1. NbSeS [Pm]: r2SCAN+D3(BJ) unit-cell volume 246.2 Å³, number of formula units Z 4
2. MgZnAlNbO6 [R3]: GGA-PBEsol unit-cell volume (hexagonal axes) 301.5 Å³, number of formula units Z 3
3. Ti2TaW3Al10 [P4mm]: DFT-LDA unit-cell volume (16 atoms) 239.0 Å³
4. 1T-tin diselenide [P-3m1]: MACE-MPA-0+D3(BJ) (machine-learned potential) unit-cell volume 77.31 Å³, number of formula units Z 1
5. LaCuOTe (lanthanum copper oxytelluride) [P4/nmm]: vdW-DF-cx unit-cell volume (Z = 2) 157.8 Å³, volume per atom 19.73 Å³
6. RhPdO2 [R-3m]: HSE12s unit-cell volume (hexagonal axes, Z = 3) 141.1 Å³
7. HfTaN2 [P-6m2]: SevenNet-l3i5 (machine-learned potential) unit-cell volume (4 atoms) 44.94 Å³
8. Sr2ZrSe4 [P2_1/c]: r²SCAN unit-cell volume 1581 Å³, number of atoms in the cell 56, volume per atom 28.23 Å³
9. Ti6TaAlC4 [P-6m2]: HSE unit-cell volume 151.9 Å³, number of atoms in the cell 12
10. GeF4 (germanium tetrafluoride) [C2/c]: HSE06+D3 unit-cell volume 313.7 Å³, number of atoms in the cell 20
11. KNb3O8 (potassium triniobate) [Cmmm]: r²SCAN unit-cell volume 1754 Å³, number of atoms in the cell 96
12. Ga3AlAs3Sb [R3m]: HSE unit-cell volume (hexagonal axes) 584.1 Å³, number of atoms in the cell 24
13. CaAgP [P6_3/mmc]: HSE unit-cell volume (6 atoms) 126.1 Å³
14. AgMgVO4 [Pnma]: HSE unit-cell volume 338.5 Å³, number of formula units Z 4
15. Ag2CdTiS2Se2 [Fmm2]: HSE unit-cell volume 805.0 Å³, number of atoms in the cell 32
16. V6Ni6C [Fd-3m]: GGA-PBE unit-cell volume 1203 Å³, number of formula units Z 8
17. Zr2HgAl [I4/mmm]: BEEF-vdW unit-cell volume (8 atoms) 164.7 Å³
18. CaNi4Ga3 [R-3m]: MACE-MPA-0 (machine-learned potential) unit-cell volume (hexagonal axes, Z = 3) 367.9 Å³
19. UON [F-43m]: r²SCAN unit-cell volume (Z = 4) 151.6 Å³
20. Ba2Mn2PuN6 [R-3m]: r²SCAN unit-cell volume (hexagonal axes, Z = 3) 529.0 Å³, volume per atom 16.03 Å³
21. LaAlO3 (lanthanum aluminate) [P3m1]: SevenNet-l3i5 (machine-learned potential) unit-cell volume 68.91 Å³, number of atoms in the cell 5, volume per atom 13.78 Å³
22. Sn4S2SeTe [Cm]: GGA-PBEsol unit-cell volume (16 atoms) 417.3 Å³
23. MgZr3N [Pmmm]: r2SCAN+SOC unit-cell volume 95.65 Å³, number of atoms in the cell 5, volume per atom 19.13 Å³
24. Sn4SiCGe4 [P1]: r²SCAN unit-cell volume 239.2 Å³, number of atoms in the cell 10, volume per atom 23.92 Å³